Simulation summary

Nb$_{4}$MoRu$_{3}$ [Im$\bar{3}$m, No. 229]
functional: DFT-PBE
unit-cell volume: 258.2 Å³
number of formula units Z: 2